According to DFT-HSE06, orthorhombic WV (#65) has a computed band gap of 0.00 eV.

At the vdW-DF2 level, hexagonal AuPd5Sb3 (#193) (pressurized to 2.5 GPa) shows a computed band gap of 0.00 eV.

According to DFT-r2SCAN, SrTi2O5 (C2) has a computed band gap of 2.35 eV.

According to HSEsol, the (100) face of tetragonal Nb7Ti (#139) (11.5 Å thick film) has a computed band gap of 0.00 eV. In the lab, bulk Nb0.875Ti0.125 (alloy, Im-3m) shows a band gap of 0 eV (a metal, no gap).

According to DFT-HSE06, hexagonal Be2ZnBaO4 (#190) has a computed band gap of 4.36 eV.

At the DFT (LDA) level, trigonal Ti2Si2MoC5 (#156) shows a computed band gap of 0.00 eV.

According to DFT-HSE06, the (11-20) surface of LaFe2Si (R-3m) (6.1 Å film) has a computed band gap of 0.00 eV.

At the r2SCAN+U level, monoclinic Li2FeC2O6 (#14) shows a computed band gap of 3.55 eV.